Calculated properties

When GaPd3 in No. 221 is calculated with MACE-MPA-0 (machine-learned potential), the cell volume V (Z = 1) is 61.34 Å³.
When AlNi6Zr in No. 123 is calculated with LDA, the cell volume V is 90.73 Å³ and the number of formula units Z is 1.
We ran r2SCAN on manganese carbodiimide in No. 166 and found that its cell volume V (hexagonal axes) is 136.7 Å³, its number of formula units Z is 3 and its volume per atom is 11.39 Å³.
When KRbGe2H6 in No. 6 is calculated with PET-OMat-S (machine-learned potential), the cell volume V is 187.2 Å³ and the number of formula units Z is 1.
When Ir6ScLuB4 in No. 191 is calculated with r2SCAN, the cell volume V is 155.9 Å³ and the number of formula units Z is 1.
We ran PBE+U on MgYCr3O8 in Cm and found that its cell volume V is 310.4 Å³, its number of formula units Z is 2 and its volume per atom is 11.94 Å³.
We ran MACE-MPA-0 (machine-learned potential) on AgCuGe2N2O2 in No. 6 and found that its cell volume V is 118.4 Å³ and its number of formula units Z is 1.
When Cu2DySi2 in No. 139 is calculated with SevenNet-l3i5 (machine-learned potential), the cell volume V is 157.4 Å³, the number of atoms in the cell is 10 and the volume per atom is 15.74 Å³.
We ran r2SCAN+U on Cr4Y3LaO12 in No. 6 and found that its cell volume V is 224.0 Å³, its number of formula units Z is 1 and its volume per atom is 11.20 Å³.
When vanadium digermanide in No. 139 is calculated with r2SCAN, the cell volume V (6 atoms) is 86.88 Å³.
When InAuTe2 in No. 1 is calculated with PBEsol, the cell volume V (Z = 2) is 237.7 Å³.
When rubidium chlorate in No. 160 is calculated with r2SCAN0, the cell volume V (hexagonal axes, 15 atoms) is 257.4 Å³ and the volume per atom is 17.16 Å³.
When Mg2Cd3Se4Te in No. 160 is calculated with r2SCAN, the cell volume V (hexagonal axes) is 873.3 Å³ and the number of atoms in the cell is 30.
When Pb5SnS3TeSe2 in No. 8 is calculated with PBEsol, the cell volume V is 657.9 Å³ and the number of formula units Z is 2.
When LaSrAsTe in No. 160 is calculated with r2SCAN+rVV10, the cell volume V (hexagonal axes) is 396.6 Å³ and the number of formula units Z is 3.
When ThRh3C in Pm-3m is calculated with r2SCAN, the cell volume V (Z = 1) is 76.50 Å³.
When GeSiO4 in No. 20 is calculated with SevenNet-l3i5 (machine-learned potential), the cell volume V (24 atoms) is 369.4 Å³ and the volume per atom is 15.39 Å³.
When InBi2Se4Cl in No. 12 is calculated with r2SCAN+rVV10, the cell volume V (Z = 2) is 418.4 Å³.
We ran r2SCAN on Al2Pd5Pr in No. 139 and found that its cell volume V is 261.8 Å³ and its number of formula units Z is 2.
We ran r2SCAN+rVV10 on LaO(O2) in Cmcm and found that its cell volume V (Z = 4) is 212.0 Å³ and its volume per atom is 13.25 Å³.
When PtGeTe in No. 198 is calculated with r2SCAN, the cell volume V is 249.6 Å³ and the number of atoms in the cell is 12.
When In4ScLuS8 in No. 12 is calculated with PBEsol, the cell volume V is 655.6 Å³ and the number of formula units Z is 2.
When In5GaAs6 in P31m is calculated with PET-OMAD-S (machine-learned potential), the cell volume V (Z = 1) is 327.2 Å³.
We ran HSE06 on MoTiSi4 in No. 12 and found that its cell volume V is 163.1 Å³ and its number of formula units Z is 2.
When In2Th9As8 in No. 166 is calculated with r2SCAN, the cell volume V (hexagonal axes, 57 atoms) is 1562 Å³ and the volume per atom is 27.40 Å³.
When Heusler InCu2Sc in No. 225 is calculated with r2SCAN, the cell volume V (16 atoms) is 257.4 Å³.
When Ni2PdPt2Co3 in No. 47 is calculated with EAM (force field), the cell volume V is 98.37 Å³ and the number of formula units Z is 1.
When GaCu3Te4 in No. 121 is calculated with HSE06, the cell volume V is 420.9 Å³, the number of formula units Z is 2 and the volume per atom is 26.31 Å³.
When MgBa3S3Cl2 in No. 193 is calculated with r2SCAN+rVV10, the cell volume V is 458.3 Å³ and the number of atoms in the cell is 18.
We ran r2SCAN on HgCsBrCl2 in No. 11 and found that its cell volume V (Z = 2) is 375.2 Å³.
When V3Te4 in No. 12 is calculated with r2SCAN, the cell volume V (Z = 2) is 343.3 Å³ and the volume per atom is 24.52 Å³.
When RuScBa2O6 in No. 225 is calculated with r2SCAN+rVV10, the cell volume V is 534.0 Å³, the number of atoms in the cell is 40 and the volume per atom is 13.35 Å³.